{"compound": "LuBiTeO6", "space_group": "P212121", "method": "DFT (r2SCAN)", "unit cell volume (36 atoms) [Å³]": 482.8}
{"compound": "Na5CmO4", "space_group": "Immm", "method": "DFT (r2SCAN)", "conventional cell volume (20 atoms) [Å³]": 297.2}
{"compound": "AgPdAl2", "space_group": "#225", "method": "AM05", "unit cell volume (Z = 4) [Å³]": 237.3}
{"compound": "Hf3Co4Ge4", "space_group": "Immm", "method": "PET-OMat-S (machine-learned potential)", "unit-cell volume [Å³]": 325.6, "number of formula units Z": 2}
{"compound": "CoInF7", "space_group": "#62", "method": "r²SCAN+U+rVV10", "volume of the conventional unit cell [Å³]": 463.0, "number of atoms in the cell": 36}
{"compound": "BiCdO2I", "space_group": "Cmcm", "method": "r²SCAN+D4", "volume of the conventional unit cell (Z = 4) [Å³]": 416.6}
{"compound": "Mo5CrN6", "space_group": "#12", "method": "DFT (r2SCAN)", "volume of the unit cell (24 atoms) [Å³]": 237.4, "volume per atom [Å³]": 9.892}
{"compound": "Zr4NbC5", "space_group": "#166", "method": "DFT (r2SCAN)", "unit-cell volume (hexagonal axes, Z = 3) [Å³]": 380.1}
{"compound": "PdSnSb2", "space_group": "R3m", "method": "DFT (LDA)", "cell volume V (hexagonal axes) [Å³]": 356.7, "number of formula units Z": 3}
{"compound": "TiNbMo2", "space_group": "#12", "method": "DFT (PBE)", "unit-cell volume (Z = 2) [Å³]": 131.2}
{"compound": "Sn2GeSi", "space_group": "Pmm2", "method": "BLYP", "unit-cell volume (4 atoms) [Å³]": 124.1, "volume per atom [Å³]": 31.02}
{"compound": "Li4CaMgSi2", "space_group": "#160", "method": "PET-OMat-S (machine-learned potential)", "unit cell volume (hexagonal axes, Z = 3) [Å³]": 454.6}